First-principles data

| Compound | Space group | Functional | Result |
|---|---|---|---|
| Rb3U3NpS8 | R-3m | r2SCAN+rVV10 | sizes of spin moments (with spin-orbit coupling, U) 2.26 μB; sizes of spin moments (with spin-orbit coupling, Np) 3.37 μB; net spin moment (with spin-orbit coupling) 11.53 μB per formula unit |
| AuMnSb | F-43m | r²SCAN | sizes of spin moments (with spin-orbit coupling, Mn) 4.35 μB |
| Ra2LuMoO6 | Immm | r2SCAN+U | sizes of spin moments (with spin-orbit coupling, Mo) 0.55 μB |
| UMg<sub>2</sub>Tl<sub>3</sub>S<sub>6</sub> | C2/m | r²SCAN | sizes of spin moments (with spin-orbit coupling, U) 1.12 μB |
| CeHTe | P6<sub>3</sub>/mmc | r²SCAN | sizes of spin moments (with spin-orbit coupling, Ce) 0.93 μB |
| RePb<sub>2</sub>F<sub>8</sub> | P-1 | r2SCAN+rVV10 | sizes of spin moments (with spin-orbit coupling, Re) 1.43 μB |
| V2AuAl | I4/mmm | r²SCAN | sizes of spin moments (with spin-orbit coupling, V) 1.55 μB |
| MgV2Ir3 | P4/mmm | r²SCAN | sizes of spin moments (with spin-orbit coupling, V) 0.79 μB |
| BiPb<sub>2</sub>Eu | P4/mmm | r2SCAN+rVV10 | sizes of spin moments (with spin-orbit coupling, Eu) 6.85 μB |
| Li2PbMnF6 | R3 | r2SCAN+U | sizes of spin moments (with spin-orbit coupling, Mn) 4.27 μB |
| VPbBr<sub>4</sub> | C2/m | r2SCAN+U+rVV10 | sizes of spin moments (with spin-orbit coupling, V) 2.61 μB; net spin moment (with spin-orbit coupling) 3.00 μB per formula unit |
| PaFeRa<sub>2</sub>O<sub>6</sub> | Fm-3m | r2SCAN+U | sizes of spin moments (with spin-orbit coupling, Fe) 4.04 μB |